{"compound": "Y3Rh4Ge13", "space_group": "Pm-3n", "method": "r2SCAN meta-GGA", "electrons per atom (filled shells, Y 4d)": 2.1, "band centre from the Fermi level (filled shells, Y 4d) [eV]": -3.49, "electrons per atom (filled shells, Rh 4d)": 8.3, "band centre from the Fermi level (filled shells, Rh 4d) [eV]": -3.52, "electrons per atom (filled shells, Ge 4s)": 1.5, "band centre from the Fermi level (filled shells, Ge 4s) [eV]": -8.55}